Computed values

- PtS-type PtO, O interstitial: r²SCAN (remark: with the framework broken) O binding energy (one added atom) -1.58 eV